Computed values

Crystal; Space group; System; Method; Result; observed
Cu3TiSe4; P-43m; -; r2SCAN meta-GGA; "energy above hull (E_hull) 0.0 meV atom⁻¹; cohesive energy of the solid 3.95 eV per atom; DOS(E_F) 1.10 per eV per atom; Sommerfeld constant without mass enhancement 20.72 mJ/(mol K²); calculated density 5.16 g/cm3"; -
Cs2PdH4; P42/mnm; -; r²SCAN+rVV10; "C_V at 50 K 57.4 J/(mol K); C_V at 100 K 71.4 J/(mol K); C_V at 200 K 89.6 J/(mol K); C_V at 298 K 105.7 J/(mol K); C_V at 600 K 138.6 J/(mol K); C_V at 1000 K 156.8 J/(mol K)"; -
LaRh2SnGe; P4/nmm; -; r2SCAN meta-GGA; "energy above hull (E_hull) 0.0 meV atom⁻¹; cohesive energy of the solid 5.29 eV per atom; DOS(E_F) 0.58 per eV per atom; Sommerfeld constant without mass enhancement 6.85 mJ/(mol K²); calculated density 8.90 g/cm3; formation enthalpy with spin-orbit coupling -0.894 eV per atom"; -
Cu2F3; Imm2; -; r2SCAN meta-GGA; "energy above hull (E_hull) 134 meV atom⁻¹; cohesive energy of the solid 3.60 eV per atom; DOS(E_F) 0.46 per eV per atom; Sommerfeld constant without mass enhancement 5.45 mJ/(mol K²); calculated density 4.95 g/cm3"; -
Ba3Bi2RuO9; P-3c1; -; r2SCAN meta-GGA; "energy above hull (E_hull) 20 meV atom⁻¹; cohesive energy of the solid 4.84 eV per atom; DOS(E_F) 0.13 per eV per atom; Sommerfeld constant without mass enhancement 4.7 mJ/(mol K²); calculated density 7.58 g/cm3; formation enthalpy with spin-orbit coupling -1.944 eV per atom"; -
CuS2F; C2221; -; PBEsol+DMFT; γ 1.092 mJ/(mol K²); -
cubic boron nitride (BN); -; -; a learned potential, harmonic, on a structure that the potential relaxed and DFT didn't; "ω_upper/ω_lower of the lowest phonon gap (MLIP, 1 if none) 1; zero-point energy from a machine-learned potential 162.5 meV atom⁻¹; harmonic lattice entropy at 298 K from ML force field phonons 6.2 J/(mol K)"; BN (phase not stated): standard entropy 14.81 J/(mol K) (298.15 K)
Y8As4S3; C2/m; -; r2SCAN meta-GGA; "energy above hull (E_hull) 27 meV atom⁻¹; cohesive energy of the solid 5.44 eV per atom; DOS(E_F) 0.45 per eV per atom; Sommerfeld constant without mass enhancement 15.9 mJ/(mol K²); calculated density 5.05 g/cm3"; -
Ca3GaSn3; C2/m; -; r2SCAN meta-GGA; "energy above hull (E_hull) 46 meV atom⁻¹; cohesive energy of the solid 3.33 eV per atom; DOS(E_F) 0.37 per eV per atom; Sommerfeld constant without mass enhancement 6.02 mJ/(mol K²); calculated density 4.64 g/cm3; formation enthalpy with spin-orbit coupling -0.639 eV per atom"; -
Mo2Si3C5; Imm2; -; PBEsol+DMFT; γ 11.08 mJ/(mol K²); -
Mg3AgSn2; P4/mmm; -; r2SCAN meta-GGA; "energy above hull (E_hull) 108 meV atom⁻¹; cohesive energy of the solid 2.52 eV per atom; DOS(E_F) 0.41 per eV per atom; Sommerfeld constant without mass enhancement 5.76 mJ/(mol K²); calculated density 5.33 g/cm3; formation enthalpy with spin-orbit coupling -0.098 eV per atom"; -
Hf3Co8Cu; R3m; -; r2SCAN meta-GGA; "energy above hull (E_hull) 38 meV atom⁻¹; cohesive energy of the solid 5.27 eV per atom; DOS(E_F) 0.94 per eV per atom; Sommerfeld constant without mass enhancement 26.8 mJ/(mol K²); calculated density 11.28 g/cm3; formation enthalpy with spin-orbit coupling -0.208 eV per atom"; -
TaFeGa; Imma; -; r2SCAN meta-GGA; "energy above hull (E_hull) 4 meV atom⁻¹; cohesive energy of the solid 5.41 eV per atom; DOS(E_F) 0.44 per eV per atom; Sommerfeld constant without mass enhancement 3.12 mJ/(mol K²); calculated density 11.95 g/cm3; formation enthalpy with spin-orbit coupling -0.257 eV per atom"; -
V8N; P42/mnm; -; PBEsol+DMFT; γ 28.512 mJ/(mol K²); -
Na2CaV4O12; P4/nbm; -; r2SCAN meta-GGA; "vib. entropy (50 K) 27 J/(mol K); vib. entropy (100 K) 103 J/(mol K); vib. entropy (200 K) 262 J/(mol K); vib. entropy (298 K) 390 J/(mol K); vib. entropy (600 K) 665 J/(mol K); vib. entropy (1000 K) 893 J/(mol K)"; -
Ca2Rh4SnSb3; P-4m2; -; r2SCAN meta-GGA; "energy above hull (E_hull) 40 meV atom⁻¹; cohesive energy of the solid 4.42 eV per atom; DOS(E_F) 0.49 per eV per atom; Sommerfeld constant without mass enhancement 11.5 mJ/(mol K²); calculated density 7.69 g/cm3; formation enthalpy with spin-orbit coupling -0.735 eV per atom"; -
TlPbZrTaO6; Aem2; element: Zr; harmonic phonons in HSE06 (as a correction to r²SCAN's); "high-to-low edge ratio of the lowest-lying vibrational band gap with the HSE06 hybrid functional (1 for a gapless spectrum) 1.14; vibrational zero-point energy (ZPE) with the HSE06 hybrid functional 52.1 meV atom⁻¹; lattice vibrational entropy at 298 K from HSE06 harmonic phonons 275 J/(mol K); isochoric phonon heat capacity at 298 K (harmonic, HSE06 hybrid functional) 207 J/(mol K); centroid of the Zr partial vibrational density of states (VDOS) in HSE06 214 cm⁻¹; HSE06-calculated mean force constant of the zirconium sublattice 298 N/m"; -
AlTi3N2; P63/mmc; -; r2SCAN meta-GGA; "energy above hull (E_hull) 15 meV atom⁻¹; cohesive energy of the solid 6.04 eV per atom; DOS(E_F) 0.50 per eV per atom; Sommerfeld constant without mass enhancement 7.08 mJ/(mol K²); calculated density 4.64 g/cm3"; -
Ta2Nb2Pd; Fmmm; -; r2SCAN meta-GGA; "energy above hull (E_hull) 41 meV atom⁻¹; cohesive energy of the solid 6.71 eV per atom; DOS(E_F) 1.06 per eV per atom; Sommerfeld constant without mass enhancement 12.55 mJ/(mol K²); calculated density 12.53 g/cm3; formation enthalpy with spin-orbit coupling -0.133 eV per atom"; -
ordered Ga0.2Al0.8P; Imm2; -; r2SCAN meta-GGA; "C_V at 50 K 5.8 J/(mol K); C_V at 100 K 17.2 J/(mol K); C_V at 200 K 34.0 J/(mol K); C_V at 298 K 41.4 J/(mol K); C_V at 600 K 47.4 J/(mol K); C_V at 1000 K 49.0 J/(mol K)"; -
Fe2Ge; Pnma; -; r2SCAN meta-GGA; "energy above hull (E_hull) 87 meV atom⁻¹; cohesive energy of the solid 4.38 eV per atom; DOS(E_F) 0.65 per eV per atom; Sommerfeld constant without mass enhancement 4.59 mJ/(mol K²); calculated density 8.03 g/cm3"; -
Mg6NiCu; Amm2; -; r2SCAN meta-GGA; "energy above hull (E_hull) 97 meV atom⁻¹; cohesive energy of the solid 2.34 eV per atom; DOS(E_F) 0.37 per eV per atom; Sommerfeld constant without mass enhancement 6.96 mJ/(mol K²); calculated density 3.08 g/cm3"; -
Ti2ZnAl3; P2/m; -; PBEsol+DMFT; γ 8.676 mJ/(mol K²); -
Sr3PbF8; I4/mmm; -; r2SCAN meta-GGA; "C_V at 50 K 61 J/(mol K); C_V at 100 K 160 J/(mol K); C_V at 200 K 248 J/(mol K); C_V at 298 K 274 J/(mol K); C_V at 600 K 293 J/(mol K); C_V at 1000 K 296 J/(mol K)"; -